Simulation summary

KNdPdO3 (C2/m, monoclinic) | r2SCAN | mean on site force constant (K) 46 N/m | mean on site force constant (Nd) 199 N/m | mean on site force constant (Pd) 329 N/m | mean on site force constant (O) 159 N/m
KNa2TlI4 (P2/m, monoclinic) | r²SCAN+rVV10 | electron mass (at 6° from [101]) 0.31 m_e | electron mass (along b) 1.0 m_e | electron mass (at 8° from [10−1]) 1.1 m_e
TeSeO4 (Cc), O vacancy, site 4a at 0.5 0.25 0.82 | r²SCAN with HSE06 band edges | unpaired electrons (charge +2) 0.00 | unpaired electrons (charge +1) 1 | unpaired electrons (charge 0) 0.00 | unpaired electrons (charge -1) 1 | unpaired electrons (charge -2) 0.00
K2Co3S4 (Fmmm, orthorhombic) | r2SCAN | bulk modulus 32 GPa
Sn–Al–Zn–O glass (20.3 at.% Sn, 9 at.% Al, 8.3 at.% Zn and 62.4 at.% O) | r²SCAN+rVV10 (remark: a learned potential made the glass) | density 5.77 g/cm³
Ti0.75Re0.25 (P63/mmc, hexagonal), random substitutional alloy | r2SCAN (remark: The cell didn't keep the structure that is given, since the atoms of one kind of site moved 0.41 Å together, its atoms lie 0.40 Å (rms) from their sites and it was strained by 11%, so its values are those of a distorted form) | volume 16 Å³/atom
BaSr2MoN4 (Pmn21, orthorhombic) | r2SCAN | energy of formation -1.0 eV/atom
CaPdSeO6 (P312, trigonal), electron transport | HSE06+SOC | Seebeck coefficient at 300 K (doping 1e+18 per cm³) -703 μV/K | Seebeck coefficient at 300 K (doping 1e+19 per cm³) -505 μV/K | Seebeck coefficient at 300 K (doping 1e+20 per cm³) -310 μV/K | Seebeck coefficient at 300 K (doping 1e+21 per cm³) -139 μV/K
CaZn2As2 (P-3m1, trigonal) | r2SCAN | electron Frohlich coupling 0.438 | electron polaron binding 13 meV | electron polaron mass 0.22 m_e | hole Frohlich coupling 0.462 | hole polaron binding 14 meV | hole polaron mass 0.33 m_e
RuSiP3O11 (R-3c) | r2SCAN | rms displacement at 298 K (Ru, c) 0.064 Å | rms displacement at 298 K (Ru, perpendicular to c) 0.066 Å | rms displacement at 298 K (Si, c) 0.071 Å | rms displacement at 298 K (Si, perpendicular to c) 0.074 Å | rms displacement at 298 K (P, c) 0.073 Å | rms displacement at 298 K (P, perpendicular to c) 0.073 Å
U3VSb5 (P63/mcm) | r2SCAN | bulk modulus 73 GPa
Cd3Zn2S5 (100) surface (Imm2, orthorhombic), 7.9 Å thick layer | PBEsol | surface energy 0.4 J/m2
Mg4SnTeSe4 (Cm, monoclinic) | PBEsol | energy of formation -0.9 eV/atom
ZrTi2Co3 (P4/mmm, tetragonal) | r2SCAN | resistivity times mean free path along worst axis 20.8 ×10⁻¹⁶ Ω m² | spin polarisation of current 50 %
SiSb4Se7 (P-3m1, trigonal) | LDA (remark: doubtful: it includes the strain energy of another functional's geometry) | energy of formation -0.2 eV/atom
PtSbAs (P213, cubic) | r²SCAN+rVV10 | energy of formation -0.5 eV/atom